{"compound": "triclinic AgK2Np2Se6", "space_group": "P-1, triclinic", "system": "Np-237 Moessbauer spectrometry", "method": "r2SCAN+rVV10", "isomeric shift of Np referred to NpAl2 [mm/s]": -4}